* Ge2Bi2Se5, ultrathin sheet: DFT (LDA) computed minimum direct band gap 0.700 eV
* NaAgTe (F-43m, no. 216): mTASK computed minimum direct band gap 1.830 eV
* Ba2HgAs2 (Cmc2_1, no. 36): DFT-HSE06 computed minimum direct band gap 0.646 eV
* Cd3ZnSe4 (R3m, no. 160), on the lattice of Cd3ZnS4: DFT (LDA) computed minimum direct band gap 0.623 eV
* Sr12Si3GeO4 (Pm, no. 6), -1.5% uniaxial strain along [001]: DFT-HSE06 computed minimum direct band gap 0.768 eV
* geikielite (MgTiO3) (R-3): r²SCAN+D3(BJ) computed minimum direct band gap 4.095 eV; vs observed: band gap = 3.7 eV (geikielite)
* CdZn2SeTe2 (P2, no. 3), +2.4% uniaxial strain along [010], other dimensions held: LAK computed minimum direct band gap 1.033 eV
* BaMgAg2V2O8 (P-3, no. 147): PBE0 computed minimum direct band gap 5.403 eV
* orthorhombic SZO (Pnma, no. 62), +4.5% shear strain between [010] and [100]: HISS computed minimum direct band gap 6.078 eV
* AuCdAlTe3 (Cm, no. 8): HISS computed minimum direct band gap 1.110 eV
* Na3AlP2 (Ibam): PBE0 computed minimum direct band gap 2.970 eV
* Mg3HgTe4 (Pm, no. 6), on the lattice of Cd3HgTe4: evGW0@r²SCAN computed minimum direct band gap 2.118 eV
* InGa5Te4S2 (Cm, no. 8), ultrathin sheet, 3 layers: DFT (LDA) computed minimum direct band gap 1.011 eV
* barium zincate (BaZnO2) (Cmcm, no. 63): B1WC computed minimum direct band gap 3.601 eV
* Sb4O2S2TeSe (Cm, no. 8): HSE06+D3(BJ) computed minimum direct band gap 0.978 eV
* Li4Sc3InTe8 (C2/m, no. 12): HISS+SOC computed minimum direct band gap 0.468 eV, hole eff. mass (directional harmonic avg.) 0.239 m_e
* C28H26N4S4 (P-1, no. 2), at 4.5 GPa: ωB97X computed minimum direct band gap 4.546 eV
* CdZnS2 (I-42d, no. 122): HSE12s computed minimum direct band gap 2.721 eV
* ZrTeSe2S2 (P-1, no. 2): DFT-r2SCAN computed minimum direct band gap 0.867 eV
* Mg2CdZnSe4(11-20) surface (P3m1, no. 156), 6.3 Å film: DFT-HSE06 computed minimum direct band gap 3.184 eV
* Ba2AuN (R3m): evGW0@r²SCAN computed minimum direct band gap 1.238 eV
* CsAuTe, (001) film, about 14 Å thick, with K for the outermost Cs: DFT-r2SCAN computed minimum direct band gap 1.527 eV
* CdPb4S4Se (R3m, no. 160), +2.25% uniaxial strain along [11-20], other dimensions held: DFT-r2SCAN computed minimum direct band gap 0.881 eV
* Cs4BaSr3Bi4 (I-42m, no. 121), -0.8% biaxial strain in the (001) plane: TASK computed minimum direct band gap 2.579 eV